First-principles data

When MnCo6Ga6 (space group Immm, orthorhombic) is calculated with PET-OMat-S (machine-learned potential), the unit-cell volume is 340.8 Å³, the number of formula units Z is 2 and the volume per atom is 13.11 Å³.
We ran r2SCAN on K2TaBiO6 (space group P4/mmm, tetragonal) and found that its unit-cell volume is 135.6 Å³, its number of formula units Z is 1 and its volume per atom is 13.56 Å³.
When Ag3Cu2 (space group C2/m, monoclinic) is calculated with r2SCAN, the conventional cell volume (10 atoms) is 150.2 Å³.
We ran PBEsol on SrPb4Se5 (space group Immm, orthorhombic) and found that its cell volume V is 573.7 Å³, its number of formula units Z is 2 and its volume per atom is 28.68 Å³.
When SrTiO3 (strontium titanate) (space group R3c, rhombohedral) is calculated with MS-B86bl, the volume of the conventional unit cell (hexagonal axes) is 368.5 Å³ and the number of formula units Z is 6.
When Ba2PdCu3Ga4 (space group P-4m2, tetragonal) is calculated with PBEsol, the volume of the unit cell is 199.8 Å³ and the number of atoms in the cell is 10.
When Rb2PbZnF6 (space group Fm-3m, cubic) is calculated with optB88-vdW, the volume of the conventional unit cell is 718.1 Å³ and the number of atoms in the cell is 40.
When CmPS3 (space group P-1) is calculated with r²SCAN+rVV10, the volume of the conventional unit cell is 479.8 Å³, the number of atoms in the cell is 20 and the volume per atom is 23.99 Å³.
When Fe4CoBi4 (space group I4/m, tetragonal) is calculated with r2SCAN, the volume of the conventional unit cell (18 atoms) is 372.3 Å³.
When BaTi16N20 (space group R-3m) is calculated with r2SCAN, the cell volume V (hexagonal axes) is 1308 Å³ and the number of formula units Z is 3.
When AlLaZnIn2 (space group I4mm) is calculated with SevenNet-0 (machine-learned potential), the unit cell volume (Z = 2) is 237.9 Å³.
We ran r2SCAN on Ti3Mo13 (space group Amm2, orthorhombic) and found that its unit-cell volume (Z = 2) is 499.5 Å³.
We ran PBEsol on ordered In0.2Ga0.8P0.4As0.6 (space group R3m, rhombohedral) and found that its volume of the unit cell (hexagonal axes) is 680.0 Å³, its number of atoms in the cell is 30 and its volume per atom is 22.67 Å³.
When Al2Te2S (space group P21/c) is calculated with r²SCAN+rVV10, the unit-cell volume is 615.8 Å³ and the number of atoms in the cell is 20.
We ran PBE on rocksalt strontium sulfide (space group Fm-3m, cubic) and found that its unit cell volume is 222.8 Å³, its number of formula units Z is 4 and its volume per atom is 27.85 Å³.
We ran r²SCAN+rVV10 on PtRu3GeSi3 (space group Pm) and found that its cell volume is 111.7 Å³ and its number of formula units Z is 1.
We ran PBEsol on Fe3Cu (space group I4/mmm, tetragonal) and found that its volume of the conventional unit cell (Z = 2) is 89.30 Å³.
When InBi (space group P4/nmm) is calculated with PET-MAD-S 1.6 (machine-learned potential) (remark: doubtful: it relaxed to a cell whose proportions differ from the given one's by over 8%), the unit-cell volume (4 atoms) is 127.2 Å³.
When Al4P3As (space group P-4m2, tetragonal) is calculated with PBEsol, the volume of the conventional unit cell is 168.4 Å³, the number of formula units Z is 1 and the volume per atom is 21.05 Å³.
We ran PET-OMat-S (machine-learned potential) on GaIn2BP4 (space group Pm, monoclinic) and found that its conventional cell volume (8 atoms) is 164.8 Å³.
When Y2AuGa (space group Amm2) is calculated with r2SCAN, the cell volume V is 190.6 Å³ and the number of atoms in the cell is 8.
We ran vdW-DF3-opt2 on chalcopyrite zinc tin arsenide (space group I-42d, tetragonal) and found that its volume of the unit cell is 410.4 Å³ and its number of atoms in the cell is 16.
When Pt6BeHg2 (space group P-3m1, trigonal) is calculated with r2SCAN, the unit cell volume (9 atoms) is 144.6 Å³.
When LaNiSi3 (space group I4mm, tetragonal) is calculated with r2SCAN, the unit-cell volume (Z = 2) is 169.5 Å³ and the volume per atom is 16.95 Å³.
We ran r2SCAN on Mo8Ru (space group I4/mmm, tetragonal) and found that its unit cell volume (18 atoms) is 278.3 Å³.
When CdZn2S3 (space group Cc, monoclinic) is calculated with HSE06, the cell volume is 519.5 Å³ and the number of formula units Z is 4.
We ran SevenNet-0 (machine-learned potential) on Ag8In (space group I4/mmm) and found that its unit cell volume is 333.0 Å³ and its number of atoms in the cell is 18.
When zincblende cadmium sulfide (space group F-43m, cubic) is calculated with PBE, the cell volume V is 207.0 Å³ and the number of atoms in the cell is 8.
We ran r²SCAN+rVV10 on SiH (space group P-3m1, trigonal) and found that its volume of the unit cell is 64.72 Å³ and its number of formula units Z is 2.
When ZnGaAlTe2Se2 (space group C2, monoclinic) is calculated with r²SCAN+rVV10, the volume of the unit cell (Z = 2) is 379.4 Å³.
We ran AM05 on cubic perovskite lithium barium fluoride and found that its unit cell volume (Z = 1) is 63.61 Å³ and its volume per atom is 12.72 Å³.
When Cs2AgInBr3Cl3 (space group Fmm2) is calculated with r2SCAN, the unit cell volume (40 atoms) is 1260 Å³.